First-principles data

Ag3 Br2 Cl2 [P-1, no. 2] by r2SCAN+rVV10 -> g(EF) 0.28 per eV per atom
CsVO(SO4)2 [P21/c] by r²SCAN -> NN S–O separation 1.44 Å, NN V–O separation 1.55 Å, NN Cs–O separation 3.10 Å
C8H4O4Sn [C2, no. 5], hole-type charge carriers by HSE06+SOC (remark: The holes are so heavy that they may hop rather than move in bands, which the calculation assumes) -> (PF/τ)_max (300 K) 9.6 ×10¹⁰ W/(m K² s), (PF/τ)_max (600 K) 12 ×10¹⁰ W/(m K² s), (PF/τ)_max (900 K) 12 ×10¹⁰ W/(m K² s)
AgGaP2Se6 [P-31c], S on Se's site by r2SCAN+rVV10 with HSE06 band edges -> unpaired electron number in the q = +1 state 1, unpaired electron number in the q = 0 state 0.00
Ca1 Ga1 Mg1 [Pnma, no. 62] by r²SCAN -> average volume per atom 24 A^3/atom
Ta1 Ti1 [P4/mmm, no. 123] by LDA -> calculated band-gap energy 0.0 eV
ZnNbF6 [P312] by HSE06 -> calculated smallest direct band-gap energy Eg,dir 2.40 eV
H-type La2Si2O7 [P-1, no. 2] by r2SCAN shifted to the HSE06 gap -> long-wavelength refractive index 1.78, high-frequency dielectric constant 3.18, refractive index at a wavelength of 589 nm 1.80, birefringence in the long-wavelength limit 0.026, double refraction for 589 nm light 0.027, Abbe number 59; vs measured: La2Si2O7 (phase not stated): refractive index = 1.762 (at 589 nm, greatest principal value)
Al1 As3 Ga2 [Cmc2_1, no. 36] by PET-OMat-S (machine-learned potential) (remark: without LO-TO splitting) -> maximum zone-center phonon frequency (no LO-TO splitting) 342 cm^-1
As3 Ni1 Rh4 Y2 [P-4m2, no. 115] by r²SCAN -> magnetic moment 0.1 Bohr magnetons per atom
Au1 Na1 Te1 [P6_3/mmc, no. 194] by r2SCAN+SOC (remark: The undoped crystal's own electrons and holes change the coefficient by 10 μV/K or more up to 10²⁰ per cm³ at 300 K, up to 10²⁰ at 600 K and up to 10²⁰ at 900 K, and the second set's often at heavier doping and lower temperature too. Those values, of which some even have their sign reversed, hang on the overlap, and on giving electrons and holes the same relaxation time. r2SCAN can close a real gap) -> Seebeck coefficient S of the undoped material at 300 K -16 uV/K, Seebeck coefficient S of the undoped material at 600 K -41 uV/K, Seebeck coefficient S of the undoped material at 900 K -44 uV/K
Mg1 O12 Sn6 [R-3, no. 148] by r²SCAN -> average volume per atom 12 A^3/atom